Simulation summary

the Mn-Pd-Ag compound MnPd4Ag3 (No. 139) was studied in r2SCAN meta-GGA, where its energy above hull equals 29 meV/atom, its cohesive energy equals 3.72 eV/atom, its states at Fermi level equals 0.32 per eV per atom, its unenhanced Sommerfeld coefficient equals 5.92 mJ/(mol K²) and its density equals 10.59 g/cm³.
Within r2SCAN meta-GGA, CaMnP2 (Pnma) is found to have an energy above hull of 52 meV/atom, a cohesive energy of 3.95 eV/atom, a states at Fermi level of 0.05 per eV per atom, an unenhanced Sommerfeld coefficient of 0.44 mJ/(mol K²) and a density of 3.41 g/cm³.
Within r2SCAN meta-GGA, Au3AsS3 (No. 161) is found to have an isochoric heat capacity (50 K) of 72.8 J/(mol K), an isochoric heat capacity (100 K) of 107.8 J/(mol K), an isochoric heat capacity (200 K) of 146.3 J/(mol K), an isochoric heat capacity (298 K) of 160.3 J/(mol K), an isochoric heat capacity (600 K) of 170.8 J/(mol K) and an isochoric heat capacity (1000 K) of 172.9 J/(mol K).
Within r2SCAN+rVV10, Cd2Sn2AsP3 (C2) is found to have an isochoric heat capacity (50 K) of 65.6 J/(mol K), an isochoric heat capacity (100 K) of 116.0 J/(mol K), an isochoric heat capacity (200 K) of 166.4 J/(mol K), an isochoric heat capacity (298 K) of 183.2 J/(mol K), an isochoric heat capacity (600 K) of 195.2 J/(mol K) and an isochoric heat capacity (1000 K) of 197.6 J/(mol K).
V2Te (P4/nmm) was studied in PBEsol+DMFT, where its electronic heat capacity coefficient γ equals 9.627 mJ/(mol K²).
Within r2SCAN meta-GGA, SrCu2Ga3 (Cmcm) is found to have an energy above hull of 0.0 meV/atom, a cohesive energy of 3.39 eV/atom, a states at Fermi level of 0.18 per eV per atom, an unenhanced Sommerfeld coefficient of 2.58 mJ/(mol K²) and a density of 6.57 g/cm³.
Na4Ce3SnS8 (R-3m) was studied in r2SCAN meta-GGA, where its energy above hull equals 17 meV/atom, its cohesive energy equals 4.47 eV/atom, its states at Fermi level equals 0.98 per eV per atom, its unenhanced Sommerfeld coefficient equals 37.0 mJ/(mol K²), its density equals 3.79 g/cm³ and its formation energy with spin-orbit coupling equals -1.777 eV/atom.
Within r2SCAN, harmonic, at constant volume, Sr3Ga2O6 (strontium gallium oxide) (No. 139) is found to have a harmonic heat capacity at 298 K by r2SCAN of 228 J/(mol K).